formula	space group	theory	result
pyrochlore In2Mn2O7	-	r²SCAN+U	unit-cell volume (88 atoms) 922.2 Å³; volume per atom 10.48 Å³
cubic Ca8CoPt	Fm-3m, no. 225	hybrid DFT (HSE06)	cell volume V (40 atoms) 1413 Å³; volume per atom 35.33 Å³
cubic Mn3Ni20P6	Fm-3m, no. 225	DFT (r2SCAN)	volume of the unit cell (Z = 4) 1315 Å³; volume per atom 11.34 Å³
rhombohedral InLaS2	R3m, no. 160	PET-OMAD-S (machine-learned potential)	volume of the conventional unit cell (hexagonal axes, Z = 3) 327.3 Å³; volume per atom 27.27 Å³
otavite (CdCO3)	R-3c	PBEsol+D3(BJ)-ATM	volume of the unit cell (hexagonal axes, 30 atoms) 338.3 Å³
monoclinic AgBr2ClGaH2Si3	C2/m, no. 12	DFT (r2SCAN)	conventional cell volume (Z = 4) 865.6 Å³
orthorhombic Ba4O10Ru3	Cmce, no. 64	DFT (PBEsol)	unit cell volume 975.1 Å³; number of atoms in the cell 68
rhombohedral Ag2BaGa2Mg2	R-3m, no. 166	PET-MAD-S 1.6 (machine-learned potential)	unit cell volume (hexagonal axes) 484.4 Å³; number of formula units Z 3
hexagonal Ru3Sc5	P6_3/mcm, no. 193	r²SCAN+rVV10	cell volume V 298.1 Å³; number of atoms in the cell 16
monoclinic Ir2W	C2/m, no. 12	DFT (PBEsol)	volume of the conventional unit cell 174.0 Å³; number of atoms in the cell 12
Th3B2C3	P2/m	DFT (PBEsol)	cell volume V (8 atoms) 123.6 Å³
hexagonal FeSe (iron(II) selenide)	P6_3/mmc, no. 194	MACE-MPA-0 (machine-learned potential)	cell volume V 64.12 Å³; number of formula units Z 2
trigonal AsGa3PSb	P3m1, no. 156	PBEsol+D3(BJ)	cell volume (Z = 1) 139.7 Å³
cubic PTO	Pm-3m, no. 221	AM05	volume of the conventional unit cell (Z = 1) 60.95 Å³; volume per atom 12.19 Å³
tetragonal Cs2F4Mg	I4/mmm, no. 139	DFT (r2SCAN)	cell volume V (14 atoms) 257.6 Å³
monoclinic CrS4Ti2	C2/m, no. 12	DFT (r2SCAN)	unit cell volume (14 atoms) 238.1 Å³